{"compound": "Zr2Ti3N5", "space_group": "I4/mmm", "method": "PET-MAD-S 1.6 (machine-learned potential)", "unit cell volume [Å³]": 214.7, "number of atoms in the cell": 20, "volume per atom [Å³]": 10.74}
{"compound": "palmierite-type Ba3(PO4)2", "method": "DFT-r2SCAN", "unit cell volume (hexagonal axes, Z = 3) [Å³]": 574.1, "volume per atom [Å³]": 14.72}